Simulation summary

- Bi2Ca2Sr2S (I4/mmm), -4.5% uniaxial strain along [001]: GGA-PBEsol strain-induced change in total energy 19.52 meV atom⁻¹, uniaxial stress (+ tensile, − compressive) -4.453 GPa
- PdLaGeP (P4/nmm), (100) surface plane, 12.5 Å film: r²SCAN specific surface energy 1.2 J m⁻²